formula; symmetry; theory; total magnetic moment per atom [μB per atom]
monoclinic GaCuRbF6; No. 5; r2SCAN; 0.1